Computed values

orthorhombic TiFeGe [Pnma]
functional: DFT-r2SCAN
unit cell volume: 171.5 Å³
number of atoms in the cell: 12